| compound | space group | method | remark | result |
|---|---|---|---|---|
| Cu3TiO4 | C2/m | r²SCAN+U | - | total magnetic moment 0.00 μB/formula unit |
| Ba5NiO2 | P-1 | r2SCAN | the magnetic order is undecided | total magnetic moment per formula unit 0.07 μB |
| Zr3NbAl2 | P-3m1 | r2SCAN | - | total spin moment 0.00 μB/formula unit |
| Na2Mg4TiF14 | C2/m | r2SCAN | - | net magnetic moment 0.00 μB per formula unit |
| Mg4CuAg3Sb4 | I-4m2 | r²SCANh | - | magnetic moment 0.00 μB per formula unit |
| VNbO4 | I41md | HSE06 | - | total spin moment 2.00 μB/formula unit |
| Cr3CoTe8 | C2/m | HSE12s | other calculations of this phase find no net moment | net moment per formula unit 8.23 μB |
| ZnBe3Se4 | P-43m | HSE06 | - | net magnetic moment 0.00 μB per formula unit |
| Y2Fe2B2CN | P4mm | r2SCAN | - | total moment μ_tot 0.00 μB per formula unit |
| La4Ag | I4/mmm | r2SCAN | - | total magnetic moment per formula unit 1.10 μ_B |
| V2Cu3Ni3 | Pmmm | TASK | another spin order may be lower | magnetic moment per formula unit 5.31 μB |
| Ta4Ga2C3 | P-3m1 | r2SCAN | - | total magnetic moment per formula unit 0.00 μ_B |
| LiLa2BiO6 | P21/c | r2SCAN | - | total magnetic moment per formula unit 0.00 μB |
| KPt2Zn4 | P4/mmm | r2SCAN | - | net moment per formula unit 0.00 μB |
| AgYO2 | R-3m | PBE | - | total magnetic moment per formula unit 0.00 μB |
| Zr2FeAl3 | R-3m | r2SCAN | - | magnetic moment 1.66 μB/formula unit |
| CsK5Mg6F18 | P4/mmm | r²SCAN+rVV10 | - | total spin moment 0.00 μB per formula unit |
| MoFe3 | P63/mmc | PBEsol | - | magnetic moment 1.1 μB/formula unit |
| Sr2CaPbO | P4/mmm | r²SCAN+rVV10 | - | magnetic moment per formula unit 0.00 μB |
| Zr2OsCo | R-3m | HISS | not the ground state | magnetic moment 0.00 μB/formula unit |
| Lu2Co3Al | R-3m | r2SCAN | the magnetic order is undecided | net moment 3.86 μB/formula unit |
| Hg4O2BrF | Cc | r²SCAN+D4 | - | total magnetic moment 0.00 μB per formula unit |
| SbO(PO4) | P2_12_12_1 | r2SCAN | - | total spin moment per formula unit 0.00 μB |
| Fe2Ge2Se7 | C2 | r2SCAN | - | total spin moment per formula unit 0.00 μB |
| Cs2Ba3Ag18 | R-3m | r²SCAN+rVV10 | - | net magnetic moment 0.00 μB per formula unit |
| W5MnB18 | P3m1 | r2SCAN | - | magnetic moment 0.00 μB/formula unit |
| Nb2Se | C2/m | r²SCAN+rVV10 | - | total magnetic moment 0.00 μB/formula unit |
| Fe2Ge | Pbcm | r2SCAN | - | net moment per formula unit 3.80 μB |
| Ir2Co2PdAl5 | C2/m | optB88-vdW | another spin order may be lower | magnetic moment 0.91 μB per formula unit |
| MnFe2CoNi | Fmm2 | vdW-DF2 | another spin order may be lower | magnetic moment 6.89 μB per formula unit |
| AgBiP2Se6 | R3 | vdW-DF-cx | - | magnetic moment 0.00 μB/formula unit |
| As2Te2S | R-3m | r²SCAN+rVV10 | - | magnetic moment 0.00 μB/formula unit |